{"compound": "CuCrSnS4", "space_group": "Imma", "method": "r2SCAN meta-GGA", "linear pressure coefficient of Eg [meV/GPa]": 12.5, "calculated ∂Eg/∂(ln V) [eV]": -1.10, "calculated slope of the minimum direct gap vs. ln(V/V0) [eV]": -1.10, "d ln M/d ln V": 0.44, "bulk modulus of elasticity [GPa]": 87.9}
{"compound": "tetragonal AlTaY", "space_group": "P4/nmm", "method": "r2SCAN meta-GGA", "E_f [eV/atom]": -0.25}
{"compound": "tetragonal AgPuAsO", "space_group": "P4/nmm", "method": "r2SCAN meta-GGA", "magnitude of the Pu spin magnetic moment with spin-orbit coupling [μB]": 3.83}
{"compound": "tetragonal MnW4V5", "space_group": "P4/mmm", "method": "r2SCAN meta-GGA", "Im ε_inter at ħω = 0.5 eV": 98, "Im ε_inter at ħω = 0.75 eV": 45, "Im ε_inter at ħω = 1 eV": 35, "Im ε_inter at ħω = 1.25 eV": 34, "Im ε_inter at ħω = 1.5 eV": 31, "Im ε_inter at ħω = 2 eV": 24}
{"compound": "orthorhombic AlZn3Nb12", "space_group": "Pmmm", "method": "r2SCAN meta-GGA", "aluminum electric field gradient (Vzz) [×10²¹ V/m²]": -0.09, "aluminum electric field gradient (EFG) asymmetry parameter": 0.30, "magnitude of e²qQ/h at the Al site [MHz]": 0.308, "highest ν_NQR(Al) [MHz]": 0.091}
{"compound": "Sr3Pd8Pt", "space_group": "R-3m", "method": "r2SCAN meta-GGA", "Im ε_inter at ħω = 3 eV": 9.4, "Im ε_inter at ħω = 5 eV": 4.8}
{"compound": "tetragonal Cu2ZrLa", "space_group": "P4/mmm", "method": "r2SCAN meta-GGA", "hyperbolic window width [eV]": 0.00, "mean imaginary part of the interband dielectric function from 800 to 2500 nm": 29}
{"compound": "cubic Fe17Mn12", "space_group": "I-43m", "method": "r2SCAN meta-GGA", "Fermi-level density of states [per eV per atom]": 0.75}
{"compound": "triclinic C14H15Cl2N3Zn", "space_group": "P-1", "method": "r2SCAN+rVV10", "zinc electric field gradient (Vzz) [×10²¹ V/m²]": 3.86, "zinc electric field gradient (EFG) asymmetry parameter": 0.97, "magnitude of e²qQ/h at the Zn site [MHz]": 11.4, "highest ν_NQR(Zn) [MHz]": 3.03}
{"compound": "trigonal Ag2CaSrP2", "space_group": "P-3m1", "method": "r2SCAN meta-GGA", "shear elastic modulus [GPa]": 38.8, "elastic modulus [GPa]": 97.1, "negative ratio of transverse to axial strain": 0.25, "volumetric mass density [g/cm3]": 5.09, "bulk modulus of elasticity [GPa]": 60.9, "universal anisotropy": 0.44}
{"compound": "cubic Np3CdK4O12", "space_group": "Im-3m", "method": "r2SCAN meta-GGA", "energy above the convex hull [meV atom⁻¹]": 0.0, "cohesive energy per atom [eV/atom]": 5.27, "volumetric mass density [g/cm3]": 6.34, "formation energy with SOC [eV/atom]": -2.727}
{"compound": "monoclinic GaMgAs", "space_group": "C2", "method": "r2SCAN shifted to the HSE06 gap", "optical absorption edge at 10 μm⁻¹ (direct transitions only) [eV]": 1.21, "ideal solar cell efficiency for a 0.5 μm thick absorber with direct absorption only [%]": 13.7}
{"compound": "YPaN2Te", "space_group": "I4mm", "method": "r2SCAN with spin–orbit coupling", "energy separation of the spin-split valence bands [meV]": 0.00, "linear spin-splitting coefficient for holes [eV Å]": 0.13, "CB spin splitting [meV]": 160}
{"compound": "Co4InGe6", "space_group": "I-42m", "method": "r2SCAN meta-GGA", "remark": "metallic, and in good metals electrons carry most of the heat", "B/G": 2.02, "longitudinal sound velocity [km/s]": 5.39, "transverse acoustic velocity [km/s]": 2.94, "Debye-averaged speed of sound [km/s]": 3.28, "Debye temperature [K]": 397, "minimum lattice contribution to the thermal conductivity [W/(m·K)]": 1.0}
{"compound": "monoclinic Pb2Au2LiNaTe4", "space_group": "P2", "method": "SCAN", "remark": "doubtful: it includes the strain energy of another functional's geometry", "E_f [eV/atom]": -0.51}
{"compound": "hexagonal Mn2Nb (10-10)", "space_group": "P63/mmc", "system": "terminated by Mn over 2 Nb", "method": "r2SCAN meta-GGA", "electron work function [eV]": 4.02}
{"compound": "Sr4Sn2MoO10", "space_group": "P21/c", "system": "(100) surface", "method": "r2SCAN meta-GGA", "specific surface energy [J/m^2]": 0.76}
{"compound": "rhombohedral RuThH6", "space_group": "R-3m", "method": "r2SCAN meta-GGA", "electron effective mass [m0]": 0.81}
{"compound": "rhombohedral VTiN2", "space_group": "R-3m", "system": "double counting: following, bands: r2scan, kelvin: 600", "method": "r2SCAN+DMFT at 600 K", "magnetic-ion contribution to the states at the poorer edge of the DMFT gap (0 if there is no gap or a wide band sets it) [%]": 0.00}
{"compound": "tetragonal Ru5VY2Si2", "space_group": "P4/mbm", "method": "r2SCAN meta-GGA", "silicon electric field gradient (Vzz) [×10²¹ V/m²]": 0.60, "silicon electric field gradient (EFG) asymmetry parameter": 0.27}
{"compound": "triclinic GaBrI2", "space_group": "P-1", "system": "pressure: 4 GPa", "method": "DFT-LDA", "calculated band-gap energy [eV]": 0.98}
{"compound": "Pd5Se", "space_group": "C2/m", "method": "r2SCAN meta-GGA", "shear elastic modulus [GPa]": 37, "elastic modulus [GPa]": 102}
{"compound": "triclinic MgZr(PO4)2·4H2O", "space_group": "P-1", "method": "r2SCAN shifted to the HSE06 gap", "optical absorption edge at 1 μm⁻¹ (direct transitions only) [eV]": 6.44, "calculated onset energy in excess of the band gap Eg [eV]": 0.10, "optical absorption edge at 10 μm⁻¹ (direct transitions only) [eV]": 6.68, "optical absorption coefficient for vertical transitions at a wavelength of 589 nm [per μm]": 0.00, "ideal solar cell efficiency for a 0.5 μm thick absorber with direct absorption only [%]": 0.0}
{"compound": "rhombohedral ordered Hg0.2Cd0.8Te (01-120)", "space_group": "R3m", "system": "terminated by HgCd4Te5 over HgCd4Te5, from the bulk band edges", "method": "HSE06 hybrid DFT", "valence band maximum below the vacuum level [eV]": 5.56}
{"compound": "trigonal Zn2Cu2Ca3P4", "space_group": "P-3m1", "system": "-4.5% uniaxial strain parallel to [0001]", "method": "r2SCAN meta-GGA", "min. optical phonon freq. at Γ (imag. as negative) [cm-1]": 64.13}
{"compound": "Sr2ZnO3", "space_group": "Pnma", "system": "F on O's site, site 4c at 0.17 0.25 0.77, in the growth that favours it most", "method": "r2SCAN with HSE06 band edges", "remark": "further charges may be stable", "defect formation energy at mid-gap [eV]": -0.08}
{"compound": "P42/mnm TiO2(100) on P42/mnm RuO2(100)", "method": "r2SCAN+rVV10", "remark": "this method missed its lab check", "film ε∞,zz (z along the surface normal)": 6.59}
{"compound": "rhombohedral KBe2BO3F2", "space_group": "R32", "method": "r2SCAN meta-GGA", "remark": "signs depend on the cell's orientation", "optical-phonon contribution to the Pockels tensor element r11 [pm/V]": 0.07, "optical-phonon contribution to the Pockels tensor element r41 [pm/V]": -0.13}
{"compound": "PuCu4Al", "space_group": "Cmmm", "method": "r2SCAN meta-GGA", "remark": "the magnetic order is undecided", "largest atomic magnetic moment [μB]": 4.89, "magnitude of the spin polarisation P at the Fermi energy [%]": 20}
{"compound": "LiTl2GdCl6", "space_group": "P-1", "method": "r2SCAN+rVV10", "site-projected magnetic moment of Gd [μB]": 6.94}
{"compound": "monoclinic W2Sr3O9 (001)", "space_group": "C2/c", "system": "terminated by Sr over 3 O, from the bulk band edges", "method": "HSE06 hybrid DFT", "E_vac − E_CBM [eV]": 1.99}
{"compound": "monoclinic NpPr2Cs2Se6", "space_group": "C2/m", "method": "r2SCAN+rVV10", "spacing between the uppermost valence band and the next one of like spin [eV]": 0.02}